First-principles data

Calculations on ScCo2Sn [Fm-3m] (+1.5% biaxial strain in the (001) plane) with PBEsol+DMFT yield an electronic specific-heat coefficient γ of 32.096 mJ/(mol K²).
With PBEsol+DMFT, we obtain for RuNi2Ga [P4/mmm] (on the lattice of FeNi2Ga) an electronic specific-heat coefficient γ of 20.056 mJ/(mol K²).
Calculations on TiRuAgPt [Pmmm] with PBEsol+DMFT yield an electronic specific-heat coefficient γ of 11.820 mJ/(mol K²).
With PBEsol+DMFT, we obtain for TiGa2Al [I4/mmm] an electronic specific-heat coefficient γ of 4.044 mJ/(mol K²).
With PBEsol+DMFT, we obtain for the (001) surface of Pd4Ag5 [I4/mmm] (4.0 Å film) an electronic specific-heat coefficient γ of 5.787 mJ/(mol K²).
Calculations on Rh3PtCu3 [R3m] (on the lattice of Co3PtCu3) with PBEsol+DMFT yield an electronic specific-heat coefficient γ of 24.402 mJ/(mol K²).
Calculations on LiTiPtAl [P4/nmm] with PBEsol+DMFT yield an electronic specific-heat coefficient γ of 4.252 mJ/(mol K²).
With PBEsol+DMFT, we obtain for HfZrVTeSe5 [P1] an electronic specific-heat coefficient γ of 51.048 mJ/(mol K²).